We ran r²SCAN on BiPtScO6 (P42nm) (at 600 kelvin) and found that its cubic anharmonic force as a percentage of the harmonic force at classical thermal displacements is 19, its % of heat-carrying phonon scattering from 4ph processes is 12 and its percent of lattice heat conduction due to interband phonon tunneling is 7.

We ran r2SCAN+rVV10 on Ba2YSe3 (C2/m) and found that its NN Y–Se separation is 2.94 Å and its NN Ba–Se separation is 3.15 Å.

We ran GGA-PBEsol on MgTiRhIn (F-43m) and found that its calculated lowest direct bandgap is 1.168 eV.

We ran r2SCAN+rVV10 on SrAu2Sb2 (P21/m) and found that its calculated E_gap is 0.0 eV.

We ran r2SCAN+rVV10, without spin-orbit coupling, over all directions on Hg3BeSe4 (I-42m) and found that its m_e* is 0.05 mₑ.

When holes in Mg2Ta2O7 (P-1) is calculated with HSE06 + SOC, the thermopower S with 1e+18 carriers/cm³ at 600 K is 788 μV K⁻¹, the thermopower S with 1e+19 carriers/cm³ at 600 K is 590 μV K⁻¹, the thermopower S with 1e+20 carriers/cm³ at 600 K is 393 μV K⁻¹ and the thermopower S with 1e+21 carriers/cm³ at 600 K is 203 μV K⁻¹.

We ran r²SCAN on half-Heusler TiPdSn (F-43m) and found that its Fröhlich coupling constant α for electrons is 0.201, its conduction-band polaron binding energy is 6.0 meV, its polaron mass for electrons is 0.98 mₑ, its Fröhlich electron-phonon coupling parameter for holes is 0.243, its E_bind of the hole polaron is 7.3 meV and its polaron effective mass m_p* (holes) is 1.5 mₑ.

We ran GGA-PBEsol on ordered CdSe0.4Te0.6 (R3m) and found that its lowest zone-center optical phonon frequency (negative if imaginary) is 21.09 cm-1.

We ran r²SCAN on Cd3HgSTe3 (P3m1) (-0.5% axial strain in the [11-20] direction) and found that its lowest zone-center optical phonon frequency (negative if imaginary) is 18.87 cm-1.

We ran r²SCAN on CaMg2Zn2In2 (R-3m) and found that its calculated E_gap is 0.0 eV.

When CaPdSn (P-62m) is calculated with r²SCAN, the real part ε_1 of the complex permittivity for 633 nm light is -4.0 and the imaginary permittivity ε″ at 633 nm is 15.

We ran r²SCAN on Ca2Ir3AuGe4 (P-4m2) and found that its interband ε_2 at 0.5 eV is 76, its interband ε_2 at 0.75 eV is 59, its interband ε_2 at 1 eV is 46, its interband ε_2 at 1.25 eV is 39, its interband ε_2 at 1.5 eV is 26 and its interband ε_2 at 2 eV is 9.2.

We ran r2SCAN+rVV10 on YIr2Si (P63/mmc) and found that its formation energy is -1.0 eV per atom.

We ran r2SCAN+rVV10 with HSE06 band edges on the BaCu2O2(001)/Sr2Ta2O7(010) interface and found that its valence band step from Sr2Ta2O7 to BaCu2O2 is 3.03 eV and its conduction band step from Sr2Ta2O7 to BaCu2O2 is 1.26 eV.

When FeRh4AuGa2 (P4/mmm) (-3% (001) biaxial strain) is calculated with LDA, the DOS within ~0.2 eV of E_F is 0.768 states/eV per atom, the spin polarization P close to the Fermi level is 15.70 %, the largest local spin magnetic moment μ_spin is 2.814 μ_B, the magnetocrystalline anisotropy per atom (positive favours an easy axis over an easy plane) is 0.138 meV/atom, the K_u is 1.672 MJ/m³ and the M_orb for the most magnetic atomic species is 0.078 μ_B.

We ran r²SCAN on SrCaSn(PO4)2 (P21/m) and found that its electron effective mass along the b axis is 1.1 mₑ and its conduction-band effective mass along a is 1.6 mₑ.

When Ti5Tc4Cu (P4/mmm) is calculated with r²SCAN, the optical absorption per unit volume of a small spherical particle in water between 400 and 700 nm is 8.4 μm²/μm³ and the optical absorption per unit volume of a small spherical particle in water between 700 and 1350 nm is 5.3 μm²/μm³.

We ran r2SCAN+rVV10 on PtRhSe4 (P2/m) and found that its average interband ε₂ between 800 and 2500 nm is 21.

When CmOI (P4/nmm) is calculated with r2SCAN+rVV10, the E_exf per unit area is 16.8 meV/Å^2, the E_exfoliation is 45 meV/atom and the monolayer ionization energy is 6.53 eV.

We ran r²SCAN on CaCu (P21/m) and found that its average Bader volume of Ca is 16.3 Å³ and its average Bader volume of Cu is 30.8 Å³.

We ran r²SCAN on HfTiRh4Zn2 (P4/mmm) and found that its real part ε_1 of the complex permittivity for 633 nm light is -1.8 and its imaginary permittivity ε″ at 633 nm is 18.

We ran r²SCAN on Fe3Pt (R-3m) and found that its zz component of the Fe electric-field-gradient tensor in its principal axis system is 2.35 ×10²¹ V/m² and its EFG asymmetry (Fe) is 0.71.

We ran r2SCAN+U on Ca5MnO6(201) surface (C2/m) (outermost layer half a plane of Mn, subsurface O, from the bulk band edges) and found that its VBM depth below vacuum is 3.7 eV.

When Sc5IrPd4 (P4/mmm) is calculated with r²SCAN, the formation energy is -1.0 eV per atom.